When Sr2MgSb2 in Cmc21 (-0.8% uniaxial strain along [001]) is calculated with HSE06 hybrid DFT, the d_max from Sb to its first coordination shell is 3.466 Å and the avg. transverse strain εT is 0.201 %.